Calculated properties

compound  symmetry  method  magnetization M [Bohr magnetons per atom]
HfSb2Se5  P-3m1  r²SCAN+D4  0.00